Calculated properties

r²SCAN gives orthorhombic K3Y(BO3)2 (Pnnm, no. 58) (at T = 300 K) a lattice contribution to the b-axis thermal conductivity of 1.2 W/m-K.
r²SCAN+U gives triclinic Ba2Cu2NiF12 (P-1, no. 2) a shear modulus of 29.0 GPa, a Young modulus of 75.1 GPa, a Poisson coefficient of 0.29, a density of 5.11 g cm⁻³, a bulk modulus (K) of 59.1 GPa and an AU of 0.76.
r²SCAN+D3(BJ) predicts that rhombohedral CuAl4GaO8 (R3m, no. 160) has an atomic volume of 9.3 Å³/atom.
r²SCAN gives MgTa2Ir2 (P4/mbm) a lightness (L*) of 77, a colour parameter a* of 1, a color parameter b* of 0.00 and a CIELAB chroma C* of 1.
r²SCAN gives tetragonal WPd6Ag (P4/mmm, no. 123) a shear modulus of 77.5 GPa, a Young modulus of 205 GPa, a Poisson coefficient of 0.32, a density of 12.7 g cm⁻³, a bulk modulus (K) of 189 GPa and an AU of 0.40.
r²SCAN gives a random solid solution of Co21GaCrB6 (Fm-3m, no. 225) an average Co–Ga bond length of 2.38 Å and an average Co–Cr bond length of 2.35 Å.
HSE06 with spin–orbit coupling predicts that the GaAs0.25Sb0.75/In0.125Al0.625Ga0.25Sb interface, pseudomorphic on InAs(001) has an Ec(In0.125Al0.625Ga0.25Sb) - Ec(GaAs0.25Sb0.75) of 0.689 eV, an Ev(GaAs0.25Sb0.75) - Ev(In0.125Al0.625Ga0.25Sb) of 0.150 eV, a calculated energy gap of GaAs0.25Sb0.75 of 0.377 eV and a calculated energy gap of In0.125Al0.625Ga0.25Sb of 1.216 eV.
r²SCAN gives rhombohedral Hf2AuZn16 (R3m, no. 160) an average net Bader charge per Hf atom of 1.50 e, an average net Bader charge per Au atom of -1.03 e and an average net Bader charge per Zn atom of -0.12 e.